Simulation summary

MnCrBr₄ (space group Fdd2) by r²SCAN+U+rVV10 -> total magnetic moment per formula unit 4.00 μB
MnFe₄PtNi₂ (space group Cm) by DFT (LDA) (remark: another spin order may be lower) -> magnetic moment 14.91 μB/formula unit